First-principles data

Q: What does DFT-r2SCAN give for hexagonal Cr5Si3?
A: The unit cell volume (Z = 2) is 199.8 Å³.

Q: What does DFT-PBE give for Y3Rh (Pnma, #62)?
A: The unit cell volume is 434.9 Å³ and the number of formula units Z is 4.